Computed values

formula  space group  method  result  experimental value
rhombohedral Ru (ruthenium)  R3̄m  r2SCAN  energy above hull 42 meV/atom; cohesive energy 6.25 eV/atom; states at Fermi level 0.82 per eV per atom; unenhanced Sommerfeld coefficient 1.93 mJ/(mol K²); density 12.41 g/cm³  Ru (P63/mmc): cohesive energy 6.615 eV per atom (sublimation energy), Sommerfeld coefficient 3 mJ/(mol K²); Ru (hcp, P63/mmc): density 12.1 g/cm³
orthorhombic CaAl₂S₄ (calcium thioaluminate)  Fddd  r2SCAN  vibrational entropy (50 K) 12.6 J/(mol K); vibrational entropy (100 K) 49.7 J/(mol K); vibrational entropy (200 K) 121.8 J/(mol K); vibrational entropy (298 K) 177.8 J/(mol K); vibrational entropy (600 K) 290.5 J/(mol K); vibrational entropy (1000 K) 377.3 J/(mol K)  -
trigonal Ga₂Pt₂ScY  P3̄m1  r2SCAN  energy above hull 13 meV/atom; cohesive energy 5.36 eV/atom; states at Fermi level 0.45 per eV per atom; unenhanced Sommerfeld coefficient 6.42 mJ/(mol K²); density 9.92 g/cm³; formation energy with spin-orbit coupling -1.157 eV/atom  -
tetragonal AgPt₅Zn₄  P4/mmm  r2SCAN  energy above hull 6 meV/atom; cohesive energy 4.23 eV/atom; states at Fermi level 0.25 per eV per atom; unenhanced Sommerfeld coefficient 5.9 mJ/(mol K²); density 15.35 g/cm³; formation energy with spin-orbit coupling -0.483 eV/atom  -
orthorhombic RhSiY  Pnma  r2SCAN  isochoric heat capacity (50 K) 18.0 J/(mol K); isochoric heat capacity (100 K) 43.2 J/(mol K); isochoric heat capacity (200 K) 63.3 J/(mol K); isochoric heat capacity (298 K) 69.0 J/(mol K); isochoric heat capacity (600 K) 73.2 J/(mol K); isochoric heat capacity (1000 K) 74.4 J/(mol K)  -
tetragonal NbO₈ScSi₂  I4̄m2  r2SCAN  vibrational entropy (50 K) 4 J/(mol K); vibrational entropy (100 K) 25 J/(mol K); vibrational entropy (200 K) 95 J/(mol K); vibrational entropy (298 K) 163 J/(mol K); vibrational entropy (600 K) 326 J/(mol K); vibrational entropy (1000 K) 467 J/(mol K)  -
Ti6AgSb2  P-62m  r2SCAN  energy above hull 118 meV/atom; cohesive energy 4.28 eV/atom; states at Fermi level 0.76 per eV per atom; unenhanced Sommerfeld coefficient 16.20 mJ/(mol K²); density 6.41 g/cm³; formation energy with spin-orbit coupling -0.276 eV/atom  -
cubic AlInLaY  F4̄3m  r2SCAN  energy above hull 86 meV/atom; cohesive energy 4.01 eV/atom; states at Fermi level 0.40 per eV per atom; unenhanced Sommerfeld coefficient 3.80 mJ/(mol K²); density 5.64 g/cm³  -
orthorhombic AuInNi  Imma  PBEsol+DMFT  electronic heat capacity coefficient γ 3.915 mJ/(mol K²)  -
rhombohedral NiPt₂Te₆  R3̄  PBEsol  mean linear thermal expansion coefficient at 300 K 10.84 10⁻⁶/K; mean Grüneisen parameter at 300 K 1.127; heat capacity at constant pressure at 300 K 222.30 J/(mol K); entropy at 298.15 K 362.07 J/(mol K)  -
monoclinic As₂Cu₂Se₅  C2/m  r²SCAN+rVV10  vibrational entropy (50 K) 66.6 J/(mol K); vibrational entropy (100 K) 155.7 J/(mol K); vibrational entropy (200 K) 283.5 J/(mol K); vibrational entropy (298 K) 367.2 J/(mol K); vibrational entropy (600 K) 520.2 J/(mol K); vibrational entropy (1000 K) 634.5 J/(mol K)  -
cubic Cu₃NiTe₄  P4̄3m  PBEsol+DMFT  electronic heat capacity coefficient γ 12.272 mJ/(mol K²)  -